- rock-salt KBr (Fm-3m): PBEsol cell volume V 281.8 Å³, number of formula units Z 4
- HfZr₂Pt₃Zn₃ intermetallic (Amm2): PET-OMAD-S (machine-learned potential) unit cell volume (Z = 2) 303.7 Å³
- LaYO₃ (lanthanum yttrium oxide) (Pnma): CHGNet 0.3.0 (machine-learned potential) cell volume 311.6 Å³, number of formula units Z 4
- Pb4Sn2P2O13 (Imm2): PBEsol unit cell volume (Z = 2) 520.1 Å³
- Cu2Ag4GaSi (R-3m): SevenNet-l3i5 (machine-learned potential) cell volume V (hexagonal axes) 380.9 Å³, number of atoms in the cell 24, volume per atom 15.87 Å³
- Ir₂Cu₃Al₃ intermetallic (P6̄m2): PBEsol unit cell volume 114.7 Å³, number of formula units Z 1
- Sb₂B₃P₄As (R3m): r²SCAN+D3(BJ) cell volume V (hexagonal axes, 30 atoms) 530.1 Å³
- ordered Cd₀.₂₅Hg₀.₇₅S (Pm3̄m): r2SCAN cell volume 167.7 Å³, number of atoms in the cell 8, volume per atom 20.96 Å³
- FrAlSi₂O₆ (C222₁): r2SCAN cell volume (40 atoms) 676.4 Å³
- Ag₂Al₇ intermetallic (P3̄1m): r2SCAN cell volume V 146.2 Å³, number of formula units Z 1
- PbGd₈O₁₃ (lead gadolinium oxide) (R3̄m): r2SCAN unit cell volume (hexagonal axes, Z = 3) 959.6 Å³, volume per atom 14.54 Å³
- IrAl intermetallic (P2₁3): SCAN conventional cell volume 108.9 Å³, number of atoms in the cell 8, volume per atom 13.62 Å³
- Hf₅In₂N₃ (hafnium indium nitride) (R3̄m): vdW-DF2 unit cell volume (hexagonal axes) 503.8 Å³, number of atoms in the cell 30, volume per atom 16.79 Å³
- Ca₂InGaN₂ (calcium indium gallium nitride) (P4mm): r2SCAN unit-cell volume 102.8 Å³, number of formula units Z 1
- NbSe5 (Cmcm): vdW-DF3-opt2 unit cell volume 589.0 Å³, number of atoms in the cell 24
- Ca₆SiGeO₂ (Imm2): PBE+D3(BJ) unit cell volume 416.2 Å³, number of atoms in the cell 20